Simulation summary

- Li6BaCa3P2N8 in P-3m1: r2SCAN+U ΔSCF, scaled to measurement (remark: in a strongly distorted host) estimated energy of the first Ce³⁺ 4f–5d absorption band 1.32 eV